DFT results

* cubic Ru2FeSn (Fm-3m): r²SCAN total magnetic moment per formula unit 4.35 μB
* rhombohedral LuCo3 (R-3m): PBE+D3 total magnetic moment per formula unit 3.59 μB
* K2NaGdCl6 (I4/m): r2SCAN+rVV10 (remark: the magnetic order is undecided) total magnetic moment per formula unit 7.0 μB
* Mg2CrO4 (I4/mmm): GGA-PBE (remark: another spin order may be lower) total magnetic moment per formula unit 1.99 μB
* tetragonal Li2MnI4 (I-42m): r2SCAN+U+rVV10 total magnetic moment per formula unit 0.00 μB
* orthorhombic Ca7Ge3N2 (Cmmm): r²SCAN total magnetic moment per formula unit 0.00 μB
* Ru2ZnB2 (Cmmm): r²SCAN total magnetic moment per formula unit 0.00 μB
* VSnNbS6 (Cm): rev-vdW-DF2 (remark: another spin order may be lower) total magnetic moment per formula unit 0.68 μB
* trigonal NaBa2TcH6 (P-3m1): r²SCAN total magnetic moment per formula unit 0.00 μB
* tetragonal DyBi2O4I (P4/mmm): GGA-PBE (remark: 4f moments left out) total magnetic moment per formula unit 0.00 μB
* rhombohedral NaTi3N4 (R-3m): r²SCAN total magnetic moment per formula unit 0.00 μB
* rhombohedral praseodymium aluminate: PBEsol+SOC (remark: other calculations of this phase find no net moment) total magnetic moment per formula unit 1.95 μB
* cubic Dy2Ho2Ir3 (I213): r²SCAN (remark: 4f moments left out) total magnetic moment per formula unit 0.00 μB
* AlAsO4 (Cmmm): r²SCAN total magnetic moment per formula unit 0.00 μB
* monoclinic Ac2Te3S2 (C2): r²SCAN total magnetic moment per formula unit 0.00 μB
* BaAg2O4 (I41/a): r2SCAN+U total magnetic moment per formula unit 0.00 μB
* Rb2SnI4 (Cmce): r2SCAN+rVV10 total magnetic moment per formula unit 0.00 μB
* rhombohedral NaIn2NpBr6 (R3): r2SCAN+U total magnetic moment per formula unit 4.0 μB
* rhombohedral Cu2HfBr6 (R-3): r2SCAN+D4 total magnetic moment per formula unit 0.00 μB
* LaMn2PbO6 (R32): PBE+U (remark: another spin order may be lower) total magnetic moment per formula unit 7.0 μB
* orthorhombic BaCoSi2O6 (Fdd2): r2SCAN+U (remark: the magnetic order is undecided) total magnetic moment per formula unit 3.0 μB
* orthorhombic Cr3Pt3Au2 (Cmmm): HSE (remark: not the ground state) total magnetic moment per formula unit 12.34 μB
* CaCu3Rh4O12 (Im-3): r²SCAN total magnetic moment per formula unit 1.0 μB
* orthorhombic HfSn2 (Fddd): r²SCAN total magnetic moment per formula unit 0.00 μB
* tetragonal Dy2CuO4 (I4/mmm): N12 (remark: other calculations of this phase find no net moment) total magnetic moment per formula unit 10.11 μB
* tetragonal NiRh2 (I4/mmm): r²SCAN (remark: the magnetic order is undecided) total magnetic moment per formula unit 2.5 μB
* rhombohedral Cs4MnPd3F12 (R-3m): PBE+U (remark: another spin order may be lower) total magnetic moment per formula unit 3.0 μB
* triclinic iron tungstate (P-1): r²SCAN (remark: other calculations of this phase find no net moment) total magnetic moment per formula unit 4.00 μB
* trigonal Ti10Ga6N (P-31m): r²SCAN total magnetic moment per formula unit 3.64 μB
* RbClO4 (P6222): r2SCAN+rVV10 total magnetic moment per formula unit 0.00 μB
* rock-salt europium monoxide: PBE+D3 total magnetic moment per formula unit 6.9 μB
* tetragonal Ga5BiP4 (I-4): r2SCAN+rVV10 total magnetic moment per formula unit 0.00 μB